Simulation summary

monoclinic Pb<sub>6</sub>Se<sub>5</sub> (C2/m, #12)
functional: HSE06+SOC
undoped electrical conductivity over relaxation time along the best-conducting direction at room temperature: 52 ×10¹⁸ per Ω m s
undoped electrical conductivity over relaxation time along the best-conducting direction at 600 K: 64 ×10¹⁸ per Ω m s
undoped electrical conductivity over relaxation time along the best-conducting direction at 900 K: 78 ×10¹⁸ per Ω m s
undoped electrical conductivity over relaxation time along the second principal axis at room temperature: 42 ×10¹⁸ per Ω m s
undoped electrical conductivity over relaxation time along the second principal axis at 600 K: 49 ×10¹⁸ per Ω m s
undoped electrical conductivity over relaxation time along the second principal axis at 900 K: 56 ×10¹⁸ per Ω m s